Simulation summary

With r2SCAN+rVV10, we obtain for Pd4RhY5 in P4/mmm a unit cell volume (Z = 1) of 208.3 Å³.

Calculations on LaRu2BiO6 in R32 with PET-OMat-S (machine-learned potential) yield a volume of the unit cell (hexagonal axes, 30 atoms) of 372.8 Å³.

Calculations on Si4SnGe3 in P-43m with GFN1-xTB (tight binding) yield a unit cell volume (8 atoms) of 191.8 Å³ and a volume per atom of 23.97 Å³.

With PET-OMat-S+D3(BJ) (machine-learned potential), we obtain for AlB5N6 in Amm2 a conventional cell volume of 242.5 Å³ and a number of atoms in the cell of 24.

Calculations on zinc-blende SnC with PBEsol yield a unit cell volume of 127.1 Å³ and a number of formula units Z of 4.

Calculations on SnNb3C in Cmcm with r2SCAN yield a cell volume (Z = 4) of 326.2 Å³.

Calculations on CdLa in Cmcm with MACE-MPA-0 (machine-learned potential) yield a unit cell volume (Z = 4) of 244.3 Å³.

Calculations on V2MgSr3O9 in P-3m1 with r2SCAN yield a cell volume of 173.8 Å³ and a number of formula units Z of 1.

With HSE06, we obtain for PbTi2Zr2P in I4mm a volume of the unit cell of 225.4 Å³ and a number of formula units Z of 2.

Calculations on YCuOS in Pmm2 with PBEsol yield a volume of the conventional unit cell (4 atoms) of 66.42 Å³ and a volume per atom of 16.61 Å³.

With PBEsol, we obtain for B2 W0.5Mo0.5 a unit-cell volume (2 atoms) of 31.04 Å³ and a volume per atom of 15.52 Å³.

With r2SCAN, we obtain for Zr4Sc2Ge3C3 in C2/c a volume of the unit cell (48 atoms) of 798.7 Å³ and a volume per atom of 16.64 Å³.

Calculations on Cd4SrBaN4 in C2/m with rev-vdW-DF2 yield a unit cell volume (20 atoms) of 355.3 Å³.

Calculations on PtCu in P4/nmm with r2SCAN yield a volume of the conventional unit cell (Z = 2) of 53.76 Å³ and a volume per atom of 13.44 Å³.

Calculations on SnZrSe4 in P-3m1 with PBE+D3(BJ) yield a unit-cell volume of 149.4 Å³, a number of formula units Z of 1 and a volume per atom of 24.90 Å³.

With r2SCAN, we obtain for Co3Y7 in P21 a unit cell volume of 505.8 Å³ and a number of formula units Z of 2.

Calculations on ScAgSe2 in I41/amd with PBE yield a unit cell volume of 363.2 Å³ and a number of formula units Z of 4.

With r2SCAN, we obtain for AlCd4Ca5 in P4/mmm a volume of the unit cell of 274.2 Å³, a number of atoms in the cell of 10 and a volume per atom of 27.42 Å³.

With r2SCAN+rVV10, we obtain for Pb3Na2S4 in C2/m a conventional cell volume of 486.2 Å³ and a number of atoms in the cell of 18.

With r2SCAN, we obtain for Ca4NiPd3Zn2 in C2 a volume of the unit cell of 413.1 Å³ and a number of formula units Z of 2.

With PBEsol, we obtain for WTiGe2Si2 in C2 a unit cell volume (12 atoms) of 172.6 Å³ and a volume per atom of 14.39 Å³.

With r2SCAN+rVV10, we obtain for BiSn2Ga in P4/mmm a cell volume (Z = 1) of 105.2 Å³.

With r2SCAN, we obtain for CsGeSb in Pnma a unit cell volume (24 atoms) of 1030 Å³.

Calculations on SnPbCs2Te4 in P-1 with r2SCAN+rVV10 yield a cell volume of 707.2 Å³ and a number of formula units Z of 2.

Calculations on MoVC in P21/c with r2SCAN yield a cell volume (12 atoms) of 138.8 Å³ and a volume per atom of 11.57 Å³.

Calculations on La4AsO2 in P3 with r2SCAN+rVV10 yield a volume of the unit cell of 1860 Å³ and a number of atoms in the cell of 77.

With PET-OMat-S (machine-learned potential), we obtain for FeSb2 in Pnnm a cell volume (6 atoms) of 122.6 Å³.

Calculations on CoTaO4 in P21/c with r2SCAN+U+rVV10 yield a volume of the unit cell of 130.3 Å³ and a number of atoms in the cell of 12.

Calculations on Zn3Hg2Te5 in R3m with LDA yield a volume of the unit cell (hexagonal axes) of 896.6 Å³ and a number of formula units Z of 3.

With r2SCAN+U, we obtain for TiSc2CoO6 in R3 a cell volume V (hexagonal axes) of 330.6 Å³ and a number of formula units Z of 3.

Calculations on Sc3Cu4Si4 in Immm with r2SCAN yield a cell volume V (22 atoms) of 328.0 Å³ and a volume per atom of 14.91 Å³.

Calculations on TaNb3N4 in Pmm2 with r2SCAN yield a volume of the conventional unit cell of 86.72 Å³ and a number of formula units Z of 1.